DFT results

MoWSe₂S₂ (space group P-6m2), Re atom occupying a W lattice site by r2SCAN+rVV10 with HSE06 band edges → zero-phonon line energy E_ZPL for capture of a hole by the defect with charge 0 0.81 eV, dFC (hole capture, initial charge state 0) 0.20 eV, ⟨ħω⟩ (h⁺ capture, initial q = 0) 21 meV, lower bound on the HR factor for hole capture at charge 0 9.4, classical NMP hole-capture barrier (initial charge state 0) 0.49 eV, PL peak position for radiative hole capture by the 0 charge state 0.62 eV
AgIrS₂O₈ (space group C2/m), N atom occupying an O lattice site, site 8j at 0.02 0.26 0.29 by r2SCAN with HSE06 band edges → zero-phonon line energy E_ZPL for capture of a hole by the defect with charge -1 1.83 eV, dFC (hole capture, initial charge state -1) 0.63 eV, ⟨ħω⟩ (h⁺ capture, initial q = -1) 75 meV, classical NMP hole-capture barrier (initial charge state -1) 0.58 eV, PL peak position for radiative hole capture by the -1 charge state 1.20 eV, 300 K emission peak width (FWHM) for capture of a VBM hole by the -1 charge state 0.54 eV
SnTiO₄ (space group Cm), H interstitial defect by r2SCAN with HSE06 band edges (remark: further charges may be stable) → zero-phonon line energy E_ZPL for capture of a hole by the defect with charge 0 3.17 eV, dFC (hole capture, initial charge state 0) 0.77 eV, ⟨ħω⟩ (h⁺ capture, initial q = 0) 78 meV, lower bound on the HR factor for hole capture at charge 0 9.8, classical NMP hole-capture barrier (initial charge state 0) 1.88 eV, PL peak position for radiative hole capture by the 0 charge state 2.41 eV
CaAlO(BO3) (space group Ccc2), B on Al's site by r2SCAN with HSE06 band edges → ZPL energy for electron capture by the +1 charge state 5.19 eV, Franck-Condon shift dFC for capture of an electron by a center of charge +1 1.40 eV, mean phonon energy Eph for capture of an electron by the +1 charge state 95 meV, S (Huang–Rhys, lower bound) for e⁻ capture at q = +1 14.7, classical NMP barrier (e⁻ capture, initial charge state +1) 2.55 eV, peak emission energy Eem for electron capture at charge +1 (if radiative) 3.78 eV
P2N6H10S (space group P21/c), Cl on S's site by r2SCAN+rVV10 with HSE06 band edges → zero-phonon line energy E_ZPL for capture of a hole by the defect with charge 0 2.86 eV, dFC (hole capture, initial charge state 0) 2.40 eV, ⟨ħω⟩ (h⁺ capture, initial q = 0) 54 meV, lower bound on the HR factor for hole capture at charge 0 44.7, classical NMP hole-capture barrier (initial charge state 0) 0.02 eV
SiSe₂ (space group I4/mcm), Mn atom occupying a Si lattice site by r2SCAN+rVV10 with HSE06 band edges (remark: further charges may be stable) → ZPL energy for electron capture by the 0 charge state 1.41 eV, Franck-Condon shift dFC for capture of an electron by a center of charge 0 0.43 eV, mean phonon energy Eph for capture of an electron by the 0 charge state 24 meV, S (Huang–Rhys, lower bound) for e⁻ capture at q = 0 17.9, classical NMP barrier (e⁻ capture, initial charge state 0) 0.54 eV, peak emission energy Eem for electron capture at charge 0 (if radiative) 0.97 eV
CdSnF6 (space group R-3), Nb on Sn's site by r2SCAN with HSE06 band edges (remark: further charges may be stable) → zero-phonon line energy E_ZPL for capture of a hole by the defect with charge 0 5.32 eV, dFC (hole capture, initial charge state 0) 1.33 eV, ⟨ħω⟩ (h⁺ capture, initial q = 0) 68 meV, lower bound on the HR factor for hole capture at charge 0 19.6, PL peak position for radiative hole capture by the 0 charge state 3.99 eV
ZnCdGe₂P₄ (space group I-4), Tm atom occupying a Cd lattice site by r2SCAN with HSE06 band edges → zero-phonon line energy E_ZPL for capture of a hole by the defect with charge 0 1.69 eV, dFC (hole capture, initial charge state 0) 0.13 eV, ⟨ħω⟩ (h⁺ capture, initial q = 0) 28 meV, lower bound on the HR factor for hole capture at charge 0 4.6, classical NMP hole-capture barrier (initial charge state 0) 4.67 eV, PL peak position for radiative hole capture by the 0 charge state 1.56 eV
CaTiSiO5 (space group C2/c), F on O's site, site 4e at 0 0.07 0.25 by r2SCAN with HSE06 band edges (remark: further charges may be stable; Its formation energy is below zero at every Fermi level, so either the crystal takes up this defect in bulk, or a competing phase that would limit it isn't listed) → zero-phonon line energy E_ZPL for capture of a hole by the defect with charge 0 3.88 eV, dFC (hole capture, initial charge state 0) 1.02 eV, ⟨ħω⟩ (h⁺ capture, initial q = 0) 91 meV, lower bound on the HR factor for hole capture at charge 0 11.1, classical NMP hole-capture barrier (initial charge state 0) 2.01 eV, PL peak position for radiative hole capture by the 0 charge state 2.86 eV
ScLiO₂ (space group I4₁/amd), Pr atom occupying a Li lattice site by r2SCAN with HSE06 band edges → zero-phonon line energy E_ZPL for capture of a hole by the defect with charge +1 4.49 eV, dFC (hole capture, initial charge state +1) 0.73 eV, ⟨ħω⟩ (h⁺ capture, initial q = +1) 72 meV, lower bound on the HR factor for hole capture at charge +1 10.1, classical NMP hole-capture barrier (initial charge state +1) 4.86 eV, PL peak position for radiative hole capture by the +1 charge state 3.76 eV
ZrSr₂O₄ (space group Pbam), Nb atom occupying a Zr lattice site by r2SCAN with HSE06 band edges → zero-phonon line energy E_ZPL for capture of a hole by the defect with charge 0 3.87 eV, dFC (hole capture, initial charge state 0) 1.29 eV, ⟨ħω⟩ (h⁺ capture, initial q = 0) 60 meV, lower bound on the HR factor for hole capture at charge 0 21.4, classical NMP hole-capture barrier (initial charge state 0) 1.29 eV, PL peak position for radiative hole capture by the 0 charge state 2.58 eV
Mg2SiO4 (space group Fd-3m), Al on Si's site by r2SCAN with HSE06 band edges (remark: further charges may be stable) → ZPL energy for electron capture by the 0 charge state 4.98 eV, Franck-Condon shift dFC for capture of an electron by a center of charge 0 1.37 eV, mean phonon energy Eph for capture of an electron by the 0 charge state 69 meV, S (Huang–Rhys, lower bound) for e⁻ capture at q = 0 20.0, classical NMP barrier (e⁻ capture, initial charge state 0) 2.36 eV, peak emission energy Eem for electron capture at charge 0 (if radiative) 3.61 eV
InBa₂SbO₆ (space group Fm-3m), K atom occupying a Ba lattice site by r2SCAN with HSE06 band edges (remark: further charges may be stable) → ZPL energy for electron capture by the 0 charge state 2.04 eV, Franck-Condon shift dFC for capture of an electron by a center of charge 0 0.90 eV, mean phonon energy Eph for capture of an electron by the 0 charge state 49 meV, S (Huang–Rhys, lower bound) for e⁻ capture at q = 0 18.5, classical NMP barrier (e⁻ capture, initial charge state 0) 0.37 eV, peak emission energy Eem for electron capture at charge 0 (if radiative) 1.15 eV
ZnSrAsF (space group P4/nmm), As antisite on the F site by r2SCAN with HSE06 band edges → ZPL energy for electron capture by the +1 charge state 0.93 eV, Franck-Condon shift dFC for capture of an electron by a center of charge +1 0.38 eV, mean phonon energy Eph for capture of an electron by the +1 charge state 20 meV, S (Huang–Rhys, lower bound) for e⁻ capture at q = +1 19.3, classical NMP barrier (e⁻ capture, initial charge state +1) 0.19 eV, peak emission energy Eem for electron capture at charge +1 (if radiative) 0.54 eV
Na₂Te₂O₅ (space group C2/c), Nb atom occupying a Te lattice site, site 8f at 0.06 0.5 0.18 by r2SCAN with HSE06 band edges → ZPL energy for electron capture by the +1 charge state 2.05 eV, Franck-Condon shift dFC for capture of an electron by a center of charge +1 1.63 eV, mean phonon energy Eph for capture of an electron by the +1 charge state 27 meV, S (Huang–Rhys, lower bound) for e⁻ capture at q = +1 60.2, classical NMP barrier (e⁻ capture, initial charge state +1) 0.03 eV
chalcopyrite GaCuSe₂, Cu antisite on the Ga site by DFT-HSE06 (remark: further charges may be stable) → zero-phonon line energy E_ZPL for capture of a hole by the defect with charge -2 0.80 eV, dFC (hole capture, initial charge state -2) 0.08 eV, PL peak position for radiative hole capture by the -2 charge state 0.73 eV, 300 K emission peak width (FWHM) for capture of a VBM hole by the -2 charge state 0.15 eV
Sr₄As₂O (space group I4/mmm), O antisite on the As site by r2SCAN+rVV10 with HSE06 band edges → zero-phonon line energy E_ZPL for capture of a hole by the defect with charge 0 1.34 eV, dFC (hole capture, initial charge state 0) 0.64 eV, PL peak position for radiative hole capture by the 0 charge state 0.70 eV, 300 K emission peak width (FWHM) for capture of a VBM hole by the 0 charge state 0.44 eV